{"formula": "orthorhombic CaAg", "sg": "Cmcm, no. 63", "case": "neutral Ca-site vacancy, Ca-rich", "xc": "DFT-r2SCAN", "ΔEf without atomic relaxation [eV]": 2.05, "variation of the total magnetic moment [μB]": 0.0}
{"formula": "tetragonal HgZnGeS₄", "sg": "I-4, no. 82", "xc": "DFT-r2SCAN", "E(VB) − E(VB−1) [eV]": 0.00}
{"formula": "orthorhombic HfZrRh₂", "sg": "Cmcm, no. 63", "xc": "DFT-r2SCAN", "bulk modulus B0 [GPa]": 181}
{"formula": "monoclinic MnSnSe₄", "sg": "C2/m, no. 12", "xc": "r²SCAN+rVV10", "monolayer work function [eV]": 5.86, "net magnetic moment of the monolayer [μB per formula unit]": 2.96, "layer thickness z_max − z_min from atomic coordinates [Å]": 3.04, "bulk interlayer spacing [Å]": 5.95, "d_min (interlayer, atom to atom) [Å]": 3.54}
{"formula": "orthorhombic CoPt₆Fe₅", "sg": "Cmmm, no. 65", "case": "at 7.5 GPa", "xc": "DFT-PBEsol", "V/N [Å3/atom]": 13}
{"formula": "orthorhombic H₂O", "sg": "C222₁, no. 20", "xc": "DFT-HSE06", "calculated Eg^dir [eV]": 7.31, "calculated fundamental gap including spin–orbit effects [eV]": 6.89, "expt.": "H2O (ice, P63/mmc): optical gap 7.4 eV (ultraviolet absorption edge)"}
{"formula": "trigonal Pb₂SnSTe₂", "sg": "P3m1, no. 156", "xc": "DFT-r2SCAN", "min. optical phonon freq. at Γ (imag. as negative) [cm⁻¹]": 15.00}
{"formula": "rhombohedral KTmS₂", "sg": "R-3m, no. 166", "xc": "DFT-r2SCAN", "remark": "4f levels left out", "convex hull distance ΔE_hull [meV/atom]": 0.0, "density ρ [g/cc]": 4.52}
{"formula": "hcp Ar", "sg": "P63/mmc", "xc": "HSE06+BSE", "Eb^exc of the direct-exciton ground state [eV]": 2.526, "spectral position of the lowest-energy bright exciton [eV]": 7.653, "n(589 nm) with excitonic effects": 1.390, "expt.": "Ar (fcc, Fm-3m): exciton binding energy 2.36 eV (Wannier series Rydberg from n>1 states; n=1 exciton deviates, exciton series spectra); Ar (solid, Fm-3m): refractive index 1.291 (at 589 nm, 20 K)"}
{"formula": "tetragonal PtRhO₄", "sg": "I4₁md, no. 109", "xc": "DFT-r2SCAN", "Weiss constant θ [K]": 104}
{"formula": "ZnGaAlO4", "sg": "Imma", "case": "at 300 K", "xc": "DFT-r2SCAN", "lattice thermal conductivity along the a axis [W/m·K]": 24, "b-axis lattice thermal conductivity [W/m·K]": 24, "lattice thermal conductivity along the c axis [W/m·K]": 23}
{"formula": "monoclinic Pd₂Te₂Se", "sg": "P2₁/m, no. 11", "xc": "DFT-r2SCAN", "resistivity–mean free path product along the worst axis [×10⁻¹⁶ Ω m²]": 23.1}
{"formula": "non-crystalline Al₂O₃–La₂O₃–TiO₂ (70.4 mol% Al₂O₃, 14.8 mol% La₂O₃, 14.8 mol% TiO₂)", "xc": "r²SCAN+rVV10", "remark": "a learned potential made the glass", "density ρ [g/cc]": 3.91}
{"formula": "monoclinic Sc₆AsS₅", "sg": "C2/m, no. 12", "xc": "DFT-r2SCAN", "shear modulus of elasticity [GPa]": 58.8, "modulus of elasticity [GPa]": 148, "Poisson's ratio": 0.26, "density ρ [g/cc]": 3.85, "hydrostatic bulk modulus [GPa]": 103, "universal elastic anisotropy index": 1.1}
{"formula": "Ni5MnO4(BO3)2", "sg": "Pmc21", "xc": "r²SCAN+U", "logarithmic derivative of the magnetic moment with respect to volume": 0.26, "hydrostatic bulk modulus [GPa]": 188}
{"formula": "cubic Fe₄N (111) on a hexagonal MoS₂ (0001) substrate", "xc": "r²SCAN+rVV10", "remark": "this method failed a lab check: work of separation", "work per unit area to separate the interface into two free surfaces [J m⁻²]": 1.35}
{"formula": "orthorhombic InAl₂P₂N", "sg": "Imm2, no. 44", "xc": "DFT-r2SCAN", "V/N [Å3/atom]": 18}
{"formula": "orthorhombic Y₂Zn₃Sn", "sg": "Fmmm, no. 69", "xc": "DFT-r2SCAN", "resistivity–mean free path product along the worst axis [×10⁻¹⁶ Ω m²]": 23.8, "spin polarization P of the electric current [%]": 7}
{"formula": "monoclinic Zr₅W", "sg": "C2/m, no. 12", "xc": "DFT-HSE06", "min. optical phonon freq. at Γ (imag. as negative) [cm⁻¹]": -70.14}
{"formula": "monoclinic NaLi₃V₄O₁₂", "sg": "C2, no. 5", "xc": "DFT-r2SCAN", "V/N [Å3/atom]": 12}
{"formula": "1L-HfSeS/1L-GeSe", "xc": "r²SCAN+rVV10 with HSE06 band edges", "remark": "this method failed a lab check: barrier for holes", "valence-band offset (GeSe minus HfSeS) [eV]": 0.998}
{"formula": "tetragonal LaScSb", "sg": "P4/nmm, no. 129", "xc": "DFT-r2SCAN", "T_ord (mean field) [K]": 118, "Weiss constant θ [K]": 118, "total magnon bandwidth W_mag [meV]": 212}
{"formula": "SrSi", "sg": "Cmcm", "xc": "DFT-r2SCAN", "remark": "metallic, and in good metals electrons carry most of the heat", "bulk-to-shear modulus ratio": 1.31, "longitudinal wave speed cL [km/s]": 5.14, "sound velocity vT (shear mode) [km/s]": 3.16, "average elastic wave velocity vm [km/s]": 3.49, "T_Debye [K]": 343, "κ_min [W/m·K]": 0.69}
{"formula": "chalcopyrite MgSnP₂", "case": "electrons", "xc": "r²SCAN with spin–orbit coupling", "max. power factor/τ (Seebeck magnitude ≥ 100 μV/K, T = 300 K) [×10¹⁰ W/(m K² s)]": 20}